Computed values

## YZr2Te3 in P63/mmc
r2SCAN+rVV10 results
unit cell volume (24 atoms): 613.4 Å³